Computed values

## In3GaAlSb5 (space group Cm)
BLYP results
volume of the conventional unit cell: 722.1 Å³
number of formula units Z: 2
volume per atom: 36.10 Å³

## tetragonal V₈MoNbSi₆ (space group I-42m, no. 121)
DFT (LDA) results
volume of the conventional unit cell (32 atoms): 417.2 Å³

## CrB-type RhTh
DFT-r2SCAN results
volume of the conventional unit cell (8 atoms): 185.6 Å³

## tetragonal AgAu₅P (space group P4/mmm, no. 123)
DFT-PBEsol results
volume of the conventional unit cell: 122.7 Å³
number of formula units Z: 1